Computed values

crystal, symmetry, method, bandgap calculated using HSE06 with SOC [eV], HSE06 topological band gap [eV]
Ta3SbS4Cl2, C2/m, HSE06 with spin-orbit coupling, 0.19, 0.19